DFT results

CaPt3P (P4/nmm)
functional: r2SCAN
reflectivity (450 nm): 55 %
reflectivity (550 nm): 55 %
reflectivity (633 nm): 58 %
reflectivity (650 nm): 58 %

NiRu2Ir3 (#11)
functional: r2SCAN
reflectivity (450 nm): 74 %
reflectivity (550 nm): 76 %
reflectivity (633 nm): 77 %
reflectivity (650 nm): 77 %

Ag2Zn2Sn (#127)
functional: r2SCAN
reflectivity (450 nm): 81 %
reflectivity (550 nm): 82 %
reflectivity (633 nm): 83 %
reflectivity (650 nm): 83 %

TaAl4 (#87)
functional: r2SCAN
reflectivity (450 nm): 60 %
reflectivity (550 nm): 57 %
reflectivity (633 nm): 56 %
reflectivity (650 nm): 56 %

NbMo14Al (#65)
functional: r2SCAN
reflectivity (450 nm): 57 %
reflectivity (550 nm): 59 %
reflectivity (633 nm): 62 %
reflectivity (650 nm): 62 %

Sc6GeS4 (#63)
functional: r2SCAN
reflectivity (450 nm): 38 %
reflectivity (550 nm): 36 %
reflectivity (633 nm): 54 %
reflectivity (650 nm): 56 %

YbAg3Al2 (#65)
functional: r2SCAN
reflectivity (450 nm): 50 %
reflectivity (550 nm): 54 %
reflectivity (633 nm): 57 %
reflectivity (650 nm): 58 %

RuCuZn (#129)
functional: r2SCAN
reflectivity (450 nm): 62 %
reflectivity (550 nm): 65 %
reflectivity (633 nm): 66 %
reflectivity (650 nm): 66 %

CuAsS (#166)
functional: r2SCAN+rVV10
reflectivity (450 nm): 25 %
reflectivity (550 nm): 20 %
reflectivity (633 nm): 17 %
reflectivity (650 nm): 19 %

VWNiIr (#47)
functional: r2SCAN
reflectivity (450 nm): 62 %
reflectivity (550 nm): 64 %
reflectivity (633 nm): 63 %
reflectivity (650 nm): 63 %

Ti4CuGa (#65)
functional: r2SCAN
reflectivity (450 nm): 51 %
reflectivity (550 nm): 56 %
reflectivity (633 nm): 58 %
reflectivity (650 nm): 59 %

AgZn6Ga (#148)
functional: r2SCAN
reflectivity (450 nm): 82 %
reflectivity (550 nm): 81 %
reflectivity (633 nm): 80 %
reflectivity (650 nm): 80 %

Au7Sn (C2/m)
functional: r2SCAN
reflectivity (450 nm): 56 %
reflectivity (550 nm): 70 %
reflectivity (633 nm): 77 %
reflectivity (650 nm): 78 %

MoPt6In (P4/mmm)
functional: r2SCAN
reflectivity (450 nm): 64 %
reflectivity (550 nm): 64 %
reflectivity (633 nm): 63 %
reflectivity (650 nm): 62 %

CoNi (#129)
functional: r2SCAN
reflectivity (450 nm): 66 %
reflectivity (550 nm): 64 %
reflectivity (633 nm): 65 %
reflectivity (650 nm): 66 %

Ag2CrO2 (#164)
functional: r2SCAN+U
reflectivity (450 nm): 16 %
reflectivity (550 nm): 21 %
reflectivity (633 nm): 39 %
reflectivity (650 nm): 41 %

MoFe4Rh (#216)
functional: r2SCAN
reflectivity (450 nm): 62 %
reflectivity (550 nm): 62 %
reflectivity (633 nm): 65 %
reflectivity (650 nm): 64 %

YPt (Cmcm)
functional: r2SCAN
reflectivity (450 nm): 49 %
reflectivity (550 nm): 47 %
reflectivity (633 nm): 40 %
reflectivity (650 nm): 41 %

Nb2IrSi2 (#127)
functional: r2SCAN
reflectivity (450 nm): 50 %
reflectivity (550 nm): 50 %
reflectivity (633 nm): 49 %
reflectivity (650 nm): 49 %

Mg6ZnIn2 (#136)
functional: r2SCAN
reflectivity (450 nm): 86 %
reflectivity (550 nm): 86 %
reflectivity (633 nm): 86 %
reflectivity (650 nm): 86 %

Sr3Al2Sn2 (#71)
functional: r2SCAN
reflectivity (450 nm): 48 %
reflectivity (550 nm): 46 %
reflectivity (633 nm): 44 %
reflectivity (650 nm): 44 %

NiRhAl2 (P4/mmm)
functional: r2SCAN
reflectivity (450 nm): 37 %
reflectivity (550 nm): 38 %
reflectivity (633 nm): 48 %
reflectivity (650 nm): 51 %

MgHfPd2Bi2 (#122)
functional: r2SCAN
reflectivity (450 nm): 48 %
reflectivity (550 nm): 48 %
reflectivity (633 nm): 47 %
reflectivity (650 nm): 48 %

YSc4Pt5 (#123)
functional: r2SCAN
reflectivity (450 nm): 26 %
reflectivity (550 nm): 53 %
reflectivity (633 nm): 60 %
reflectivity (650 nm): 62 %

Mg3HfPt4 (Pmma)
functional: r2SCAN
reflectivity (450 nm): 56 %
reflectivity (550 nm): 59 %
reflectivity (633 nm): 63 %
reflectivity (650 nm): 63 %

Rh2PdB2 (#9)
functional: r2SCAN
reflectivity (450 nm): 40 %
reflectivity (550 nm): 43 %
reflectivity (633 nm): 51 %
reflectivity (650 nm): 53 %

Pd8Ga2P (#123)
functional: r2SCAN
reflectivity (450 nm): 59 %
reflectivity (550 nm): 65 %
reflectivity (633 nm): 65 %
reflectivity (650 nm): 65 %

Co3SnB (#221)
functional: r2SCAN
reflectivity (450 nm): 40 %
reflectivity (550 nm): 51 %
reflectivity (633 nm): 51 %
reflectivity (650 nm): 53 %

Cs3Hg2CdBr9 (#164)
functional: r2SCAN+rVV10
reflectivity (450 nm): 15 %
reflectivity (550 nm): 14 %
reflectivity (633 nm): 14 %
reflectivity (650 nm): 14 %

Ti3Ni2In3 (#189)
functional: r2SCAN
reflectivity (450 nm): 47 %
reflectivity (550 nm): 53 %
reflectivity (633 nm): 55 %
reflectivity (650 nm): 57 %

Ti4PdN2 (#63)
functional: r2SCAN
reflectivity (450 nm): 49 %
reflectivity (550 nm): 50 %
reflectivity (633 nm): 55 %
reflectivity (650 nm): 55 %

TiNiRuZn (#47)
functional: r2SCAN
reflectivity (450 nm): 57 %
reflectivity (550 nm): 61 %
reflectivity (633 nm): 60 %
reflectivity (650 nm): 60 %